First-principles data

At the DFT-r2SCAN level, Sr2MgZrS5 [Cmc2_1] shows a spontaneous electric polarisation (Ps) of 34.0 μC/cm², an upper bound on the polarization switching barrier of 32.8 meV/atom, an upper bound on the polar well depth of 31.7 meV/atom, an ideal polarisation reversal field (upper limit) of 30.7 MV/cm and an energy difference ΔE (non-polar reference minus polar structure) of 31.7 meV/atom.
At the DFT-r2SCAN level, the 119Sn Mössbauer spectrum of Bi2MnSnO6 [R3] shows a Sn isomer shift relative to CaSnO3 or SnO2 of 0.28 mm/s, a QS(Sn) of -0.29 mm/s, a zz component of the Sn electric-field-gradient tensor in its principal axis system of 3.52 ×10²¹ V/m² and an asymmetry parameter of the electric field gradient at Sn of 0.01.